DFT results

compound, symmetry, functional, bulk modulus B0 [GPa]
monoclinic Ta2Al3, "C2/m, #12", r²SCAN, 151
cubic ZrNiIrAl, "F-43m, #216", r²SCAN, 192
cubic AgAlCr4Se8, "F-43m, #216", r²SCAN, 76
tetragonal YZnSi, "I4_1md, #109", PBEsol, 96
monoclinic Cd2Al6Te11, "C2, #5", r2SCAN+rVV10, 31
rhombohedral P2Te2S, "R-3m, #166", rVV10, 40
Sr4CaS5, I4/mmm, r2SCAN+rVV10, 56
triclinic Pt2Ag2Au5, "P-1, #2", r²SCAN, 164
cubic BaCoGa3, "Pm-3m, #221", r²SCAN, 70
orthorhombic La2Mg4NiRu, "Amm2, #38", r²SCAN, 52
cubic W4NiGaS8, "F-43m, #216", MACE-MPA-0 (machine-learned potential), 152
hexagonal Zr5Pb3S, "P6_3/mcm, #193", r²SCAN, 114
tetragonal Ni4MnFe3, "I4/mmm, #139", PBEsol, 198
tetragonal Ti2MnRh2CuGa2, "P-4m2, #115", PET-OMat-S (machine-learned potential), 171
monoclinic Mg2HgO3, "C2/c, #15", PBEsol, 140
rhombohedral Hf6Zn7, "R-3m, #166", PBEsol, 121